First-principles data

## MgZrIn6 (space group P4/mmm)
DFT-r2SCAN results
states at the Fermi level per eV per atom of its element (Zr 4d): 1.04
states at the Fermi level per eV per atom of its element (In 5s): 0.11
states at the Fermi level per eV per atom of its element (In 5p): 0.23

## Ti4Fe2Ga5 (space group P2/m)
DFT-r2SCAN results
states at the Fermi level per eV per atom of its element (Ti 3d): 0.68
states at the Fermi level per eV per atom of its element (Fe 3d): 0.48
states at the Fermi level per eV per atom of its element (Ga 4s): 0.022
states at the Fermi level per eV per atom of its element (Ga 4p): 0.21

## LaVFe11 (space group Imm2)
DFT-r2SCAN results
states at the Fermi level per eV per atom of its element (La 5d): 0.37
states at the Fermi level per eV per atom of its element (La 4f): 0.051
states at the Fermi level per eV per atom of its element (V 3d): 0.38
states at the Fermi level per eV per atom of its element (Fe 3d): 0.40

## Pd₃Se₄ (space group Fd3̄m)
DFT-r2SCAN results
states at the Fermi level per eV per atom of its element (Pd 4d): 0.38
states at the Fermi level per eV per atom of its element (Se 4p): 0.45